GaNb3O9 in Pmc21, #26, carbon at an interstitial site | the study of a defect (r2SCAN, against HSE06's band edges) | defect formation energy E_f (EF at midgap, most favorable chemical potentials): -2.15 eV | interstitial E_f at EF = Eg/2 (elemental chemical potential): -2.15 eV